DFT results

1. SnIrV (F-43m): r²SCAN E_above_hull 40 meV/atom, E_coh 5.42 eV per atom, density 10.85 g/cm^3, spin-orbit-corrected formation energy per atom -0.392 eV per atom
2. UCe3Rb4Te8 (R-3m): r²SCAN+rVV10 E_above_hull 0.0 meV/atom, E_coh 4.21 eV per atom, density 5.30 g/cm^3, spin-orbit-corrected formation energy per atom -1.535 eV per atom
3. ReP2H8Br6 (Fm-3m): r²SCAN+rVV10 E_above_hull 0.0 meV/atom, E_coh 2.81 eV per atom, density 3.83 g/cm^3, spin-orbit-corrected formation energy per atom -0.292 eV per atom
4. C14H12N2O4S (P2_1): r²SCAN+rVV10 E_above_hull 372 meV/atom, E_coh 4.94 eV per atom, density 1.55 g/cm^3
5. EuAgRb2F6 (P-1): r²SCAN E_above_hull 52 meV/atom, E_coh 4.16 eV per atom, density 4.80 g/cm^3
6. NpBaSe3 (Pnma): r²SCAN+rVV10 E_above_hull 0.0 meV/atom, E_coh 5.02 eV per atom, density 6.84 g/cm^3
7. SmPmRb2Te4 (P2/m): r²SCAN+rVV10 (remark: 4f levels left out) E_above_hull 0.0 meV/atom, density 5.31 g/cm^3, spin-orbit-corrected formation energy per atom -1.656 eV per atom
8. C15H12N2O (P-1): r²SCAN+rVV10 E_above_hull 209 meV/atom, E_coh 5.24 eV per atom, density 1.39 g/cm^3